Calculated properties

## Ca3Cu2Zn2As4 (space group P-3m1), Li on Ca's site, site 2c at 0 0 0.27, in the growth that favours it most
r2SCAN with HSE06 band edges results
E_form (EF at midgap): -0.35 eV

## Co₂HfPa (space group I4/mmm)
r²SCAN results
mass density: 12.57 g/cm3
E_compound − E_competing phases: 232 meV/atom
E_coh per atom: 5.62 eV per atom
density of states at the Fermi level: 0.85 per eV per atom